DFT results

| Compound | Symmetry | Method | Remark | Result |
|---|---|---|---|---|
| hexagonal Mn<sub>4</sub>SiC<sub>2</sub>As | P-6m2 | HSE | not the ground state; doubtful | conventional cell volume 100.6 Å³; number of formula units Z 1 |
| Hf4Mn | I4/m | GGA-PBEsol | - | conventional cell volume 190.0 Å³; number of formula units Z 2; volume per atom 19.00 Å³ |
| tetragonal GeSi<sub>3</sub> | P-4m2 | GGA-PBEsol | - | conventional cell volume 82.43 Å³; number of formula units Z 1 |
| CaHgGe | P63/mmc | PET-MAD-S 1.6 (machine-learned potential) | - | conventional cell volume (6 atoms) 146.3 Å³ |
| tetragonal AuCuHgSiS<sub>4</sub> | I-4 | PET-OMAD-S (machine-learned potential) | - | conventional cell volume (Z = 2) 320.2 Å³ |
| hexagonal HfTi<sub>2</sub>B<sub>6</sub> | P6/mmm | r²SCAN | - | conventional cell volume 81.14 Å³; number of atoms in the cell 9 |
| NbV3Te8 | P-6m2 | r2SCAN+rVV10 | - | conventional cell volume 315.5 Å³; number of atoms in the cell 12; volume per atom 26.29 Å³ |
| triclinic Li<sub>2</sub>TiSiO<sub>5</sub> | P-1 | r²SCAN | - | conventional cell volume (18 atoms) 178.9 Å³ |
| monoclinic InGaNSb | Pm | PBE+D4 | - | conventional cell volume 174.3 Å³; number of formula units Z 2 |
| hexagonal CsCdBr<sub>3</sub> | - | LDA | - | conventional cell volume (Z = 2) 317.8 Å³ |
| monoclinic BaY<sub>2</sub>F<sub>8</sub> | C2/m | HSE | - | conventional cell volume 311.1 Å³; number of formula units Z 2 |
| orthorhombic RbMg<sub>3</sub>ZnPAs<sub>2</sub> | Pmm2 | HSE | - | conventional cell volume 197.3 Å³; number of formula units Z 1 |
| trigonal In<sub>3</sub>As<sub>2</sub>Sb | P-3m1 | GGA-PBEsol | - | conventional cell volume (Z = 1) 145.4 Å³; volume per atom 24.23 Å³ |
| K4Ge(P2S6)2 | C2/c | r2SCANh | - | conventional cell volume 2250 Å³; number of formula units Z 4; volume per atom 26.78 Å³ |
| trigonal In<sub>3</sub>GaAl<sub>2</sub>N<sub>6</sub> | P3m1 | GGA-PBEsol | - | conventional cell volume 156.9 Å³; number of atoms in the cell 12 |
| rhombohedral ScGaMgO<sub>4</sub> | R3m | GGA-PBE | - | conventional cell volume (hexagonal axes) 245.9 Å³; number of atoms in the cell 21; volume per atom 11.71 Å³ |
| orthorhombic AgCuSn<sub>2</sub>Se<sub>4</sub> | Fmm2 | r2SCAN+rVV10 | - | conventional cell volume 807.7 Å³; number of formula units Z 4 |
| tetragonal Ti<sub>6</sub>NbVCo<sub>8</sub> | I4/mmm | GGA-PBEsol | - | conventional cell volume (32 atoms) 407.2 Å³; volume per atom 12.73 Å³ |
| orthorhombic CaNiSnGe<sub>2</sub> | Fmm2 | r²SCAN | - | conventional cell volume (Z = 4) 400.7 Å³ |
| rhombohedral Pb<sub>2</sub>Zn<sub>2</sub>S<sub>3</sub>Se | R-3m | HSE | - | conventional cell volume (hexagonal axes) 520.3 Å³; number of formula units Z 3; volume per atom 21.68 Å³ |
| rhombohedral In<sub>4</sub>N<sub>2</sub>PAs | R3m | HSE | - | conventional cell volume (hexagonal axes) 499.5 Å³; number of formula units Z 3 |
| tetragonal Hf<sub>4</sub>In<sub>5</sub>Al | P4/m | r2SCAN+rVV10 | - | conventional cell volume 207.0 Å³; number of formula units Z 1 |
| monoclinic Ti<sub>2</sub>Ta<sub>8</sub>O | C2/m | r²SCAN | - | conventional cell volume (22 atoms) 362.6 Å³ |
| rhombohedral LiMn<sub>2</sub>FeO<sub>6</sub> | R3 | HSE | - | conventional cell volume (hexagonal axes, Z = 3) 272.7 Å³ |
| orthorhombic YIn<sub>5</sub> | Cmmm | r²SCAN | - | conventional cell volume 301.7 Å³; number of formula units Z 2 |
| A15 Nb<sub>3</sub>Sn | Pm-3n | r²SCAN | - | conventional cell volume 149.3 Å³; number of formula units Z 2; volume per atom 18.66 Å³ |
| Fe2V3O8 | Cm | r2SCAN+U | - | conventional cell volume (Z = 4) 555.9 Å³ |
| monoclinic Au<sub>4</sub>Ge<sub>3</sub>P<sub>5</sub> | Pc | r²SCAN | - | conventional cell volume 472.3 Å³; number of atoms in the cell 24 |
| Pd5ZnSb | P4/mmm | r²SCAN | - | conventional cell volume 115.3 Å³; number of atoms in the cell 7; volume per atom 16.47 Å³ |
| monoclinic Hg<sub>2</sub>SO<sub>4</sub> | P2/c | r2SCAN+D3(BJ) | - | conventional cell volume 232.5 Å³; number of formula units Z 2 |
| tetragonal Sc<sub>4</sub>TiN<sub>5</sub> | I4/m | r²SCAN | - | conventional cell volume 218.0 Å³; number of atoms in the cell 20 |
| D03 Mn<sub>3</sub>Ga | - | LDA | - | conventional cell volume 176.7 Å³; number of atoms in the cell 16 |